compound & symmetry & method & reflectivity (450 nm) [%] & reflectivity (550 nm) [%] & reflectivity (633 nm) [%] & reflectivity (650 nm) [%] \\
\hline
Pd6Te & R-3m & r²SCAN & 56 & 58 & 63 & 63 \\
Y$_{2}$ScPt$_{9}$ & P4/mmm & r²SCAN & 65 & 60 & 52 & 51 \\
Sc$_{6}$WTe$_{2}$ & P$\bar{6}$2m & r²SCAN & 46 & 49 & 56 & 56 \\
Nd$_{7}$Pt$_{3}$ & P6$_{3}$mc & r²SCAN & 57 & 58 & 60 & 60 \\
Ba$_{2}$CaRuO$_{6}$ & Fm$\bar{3}$m & r²SCAN & 29 & 23 & 26 & 25 \\
In$_{2}$Ga$_{6}$Al & Cmmm & r²SCAN & 85 & 85 & 84 & 84 \\
Mg$_{5}$HfIr$_{6}$ & Cmmm & r²SCAN & 50 & 52 & 52 & 51 \\
Sr$_{4}$YTe$_{5}$ & I4/m & r2SCAN+rVV10 & 23 & 17 & 14 & 14 \\
Ni2PtAu & P4/nmm & r²SCAN & 60 & 65 & 69 & 70 \\
Nb4InC2Bi & P-6m2 & r²SCAN & 52 & 52 & 55 & 56 \\
Hf$_{3}$Zr & Imm2 & r²SCAN & 57 & 61 & 56 & 55 \\
LaNiRhGaSn & P4/nmm & r²SCAN & 49 & 53 & 53 & 53 \\